With r2SCAN, we obtain for GaSnO2 (space group R-3m) a total magnetic moment per atom of 0.0 Bohr magnetons per atom.
With r2SCAN, we obtain for La2Fe2C3 (space group C2/m) a total magnetic moment per atom of 0.0 Bohr magnetons per atom.